DFT results

compound, symmetry, case, experiment, functional, remark, γel [mJ/(mol K²)]
NbNi2Si2, I4/mmm, -, -, PBEsol+DMFT, -, 5.755
FeCo4Mn, P6/mmm, +1.2% uniaxial strain along [0001], -, PBEsol+DMFT, -, 72.84
3R-NbS2, R3m, -, NbS2 (phase not stated): Sommerfeld coefficient = 10.71 mJ/(mol K²), PBEsol+DMFT, -, 7.428
CsCl-type TiCo, -, -, -, PBEsol+DMFT, -, 10.872
AgCuV₂O₄, P6̄m2, -, -, PBEsol+DMFT, -, 25.208
Pd₃Cd, R3̄m, -, -, PBEsol+DMFT, -, 6.328
(0 1 0)-oriented RuCoCu₂Al₅ surface, Imm2, 6.2 Å thick film, -, PBEsol+DMFT, -, 14.967
Co₂Pd₂Ni₃, Cm, applied [010]–[100] shear of +3%, -, PBEsol+DMFT, "doubtful: differences from other cells or methods may come from unequal k-meshes, smearings or other settings", 234.85
Pd₂S₃, R3̄m, at 4.5 gigapascals, -, PBEsol+DMFT, -, 3.300
TiTa₄, R3̄m, "-3.6% (0001) biaxial strain, out-of-plane dimension fixed", -, PBEsol+DMFT, -, 18.660
CoCu₅Al, I4mm, -, -, PBEsol+DMFT, -, 49.595
Co₂Ni₈Zn, C2/m, -, -, PBEsol+DMFT, -, 196.2
V₂CuAl, I4/mmm, -, -, PBEsol+DMFT, -, 8.808
Mg₂RhAl, P6₃/mmc, -, -, PBEsol+DMFT, -, 5.652
TiO, P-62m, -, -, PBEsol+DMFT, -, 0.526
Mg2RhAl3, R-3m, -, -, PBEsol+DMFT, -, 4.134